DFT results

According to r2SCAN, MgRhIrGa (F$\bar{4}$3m) has a reflectance at a wavelength of 450 nm of 44 %, a reflectance at a wavelength of 550 nm of 51 %, a reflectance at a wavelength of 633 nm of 52 % and a reflectance at a wavelength of 650 nm of 52 %. According to r2SCAN, LaNi2Sn (Pmma) has a reflectance at a wavelength of 450 nm of 48 %, a reflectance at a wavelength of 550 nm of 52 %, a reflectance at a wavelength of 633 nm of 51 % and a reflectance at a wavelength of 650 nm of 51 %. According to r2SCAN, Fe$_6$RhIr (P4/mmm) has a reflectance at a wavelength of 450 nm of 50 %, a reflectance at a wavelength of 550 nm of 59 %, a reflectance at a wavelength of 633 nm of 61 % and a reflectance at a wavelength of 650 nm of 61 %. According to r2SCAN, FeAgAl$_2$ (P4/mmm) has a reflectance at a wavelength of 450 nm of 49 %, a reflectance at a wavelength of 550 nm of 43 %, a reflectance at a wavelength of 633 nm of 52 % and a reflectance at a wavelength of 650 nm of 54 %. According to r2SCAN, SrPdPt$_2$Ga$_4$ (R$\bar{3}$m) has a reflectance at a wavelength of 450 nm of 40 %, a reflectance at a wavelength of 550 nm of 62 %, a reflectance at a wavelength of 633 nm of 64 % and a reflectance at a wavelength of 650 nm of 65 %. According to r2SCAN, Y$_3$AuAl$_3$Ge$_2$ (P$\bar{6}$2m) has a reflectance at a wavelength of 450 nm of 55 %, a reflectance at a wavelength of 550 nm of 51 %, a reflectance at a wavelength of 633 nm of 50 % and a reflectance at a wavelength of 650 nm of 51 %. At the r2SCAN level, ErMo$_6$S$_8$ (R$\bar{3}$) shows a reflectance at a wavelength of 450 nm of 39 %, a reflectance at a wavelength of 550 nm of 46 %, a reflectance at a wavelength of 633 nm of 46 % and a reflectance at a wavelength of 650 nm of 45 %. According to r2SCAN, LaCoRhAs$_2$ (P4/nmm) has a reflectance at a wavelength of 450 nm of 41 %, a reflectance at a wavelength of 550 nm of 45 %, a reflectance at a wavelength of 633 nm of 51 % and a reflectance at a wavelength of 650 nm of 52 %. According to r2SCAN, Ni$_8$Sn$_2$Sb (Immm) has a reflectance at a wavelength of 450 nm of 44 %, a reflectance at a wavelength of 550 nm of 57 %, a reflectance at a wavelength of 633 nm of 62 % and a reflectance at a wavelength of 650 nm of 63 %. According to r2SCAN+rVV10, YSc4Sb5 (Immm) has a reflectance at a wavelength of 450 nm of 43 %, a reflectance at a wavelength of 550 nm of 43 %, a reflectance at a wavelength of 633 nm of 44 % and a reflectance at a wavelength of 650 nm of 44 %. According to r2SCAN, Ba$_2$MgAg$_4$Al$_3$ (P$\bar{4}$m2) has a reflectance at a wavelength of 450 nm of 62 %, a reflectance at a wavelength of 550 nm of 66 %, a reflectance at a wavelength of 633 nm of 66 % and a reflectance at a wavelength of 650 nm of 66 %. According to r2SCAN, SrZrPd6 (P4/mmm) has a reflectance at a wavelength of 450 nm of 53 %, a reflectance at a wavelength of 550 nm of 60 %, a reflectance at a wavelength of 633 nm of 54 % and a reflectance at a wavelength of 650 nm of 53 %.